First-principles data

1. impurity atom of carbon in the Al30Ga18N48 lattice: VASP (PBEsol, Makov-Payne) (+/−) depth 0.213 eV, correlation energy U -0.185 eV